Crystal	Symmetry	Theory	Remark	Highest zone-center phonon [cm⁻¹]
tetragonal ordered Rb₀.₅K₀.₅AgSe	P4mm	GGA-PBEsol	without LO-TO splitting	141
tetragonal ordered BaAg₂In₁.₅Ga₀.₅	P4̄m2	PET-OMat-S (machine-learned potential)	doubtful: it relaxed to a cell whose proportions differ from the given one's by over 8%; without LO-TO splitting	138